Simulation summary

r2SCAN+rVV10 predicts that a cubic YPt3(100)/rhombohedral AgInO2(01-12) junction (remark: this method failed a lab check: work of separation) has a work of separation of 1.99 J/m².
r2SCAN+rVV10 predicts that the rhombohedral trifluoride-type AlF3(11−20)–Ti(0001) interface (remark: the interface didn't stay intact; this method failed a lab check: a work of adhesion's change between two substrates) has a work of separation of 1.66 J/m², a work of adhesion (at most twice the metal's surface energy) of 1.66 J/m² and a contact angle of 108 degrees.
r2SCAN+rVV10 gives a trigonal PdTe2(0001)/cubic Bi4Ge3O12(110) junction (remark: this method failed a lab check: work of separation) a work of separation of 0.33 J/m².
r2SCAN+rVV10 gives a cubic TiN(100)/cubic NbO(100) junction a work of separation of 4.14 J/m², a shortest distance across of 2.16 Å and a contact potential of -0.581 eV.